r²SCAN+U run on O5 U1 V1 (space group Pbcm, #57) finished: magnetic moment = 0.00 μB/atom
r²SCAN+U run on Tl2PuBr2Cl4 (space group C2/m) finished: magnetic moment = 0.44 μB/atom
DFT-HSE06 run on N4 Ti1 Zr2 (space group Pnma, #62) finished: magnetic moment = 0.00 μB/atom
DFT (LDA) run on B4 Co1 Mn1 Ni2 (space group Pm, #6) finished: magnetic moment = 0.00 μB/atom